DFT results

r2SCAN meta-GGA predicts that Nb2AlB6 (P6/mmm) has a unit-cell volume of 80.46 Å³ and a number of atoms in the cell of 9. PET-OMat-S (machine-learned potential) gives Ga7P2As3Sb2 (Cm, monoclinic) a unit cell volume of 687.8 Å³ and a number of formula units Z of 2.